Within r²SCAN with HSE06 band edges, a La dopant on a C site in zinc-blende carborundum (remark: further charges may be stable) is found to have a charge-state transition level (3+/2+) under the CBM of 1.22 eV, a charge-state transition level (2+/1+) referenced to the VBM of 1.86 eV, a charge-state transition level (2+/1+) under the CBM of 0.37 eV, a charge-state transition level (1+/0) referenced to the VBM of 1.91 eV and a charge-state transition level (1+/0) under the CBM of 0.32 eV.